Fe6Zn2Al in C2/m, No. 12
functional: r2SCAN + SOC
spin contribution to the magnetization: 1.56 T

CoNi2Rh in I4/mmm, No. 139
functional: r2SCAN + SOC
spin contribution to the magnetization: 1.16 T

MnPdCu4 in C2/m, No. 12
functional: r2SCAN + SOC
spin contribution to the magnetization: 0.69 T

Ni5Cu4 in I4/mmm, No. 139
functional: r2SCAN + SOC
spin contribution to the magnetization: 0.27 T